Calculated properties

Formula, Symmetry, Method, Cell volume V (Z = 1) [Å³]
HfTa₄MoAs₆, P-6m2, r²SCAN, 210.4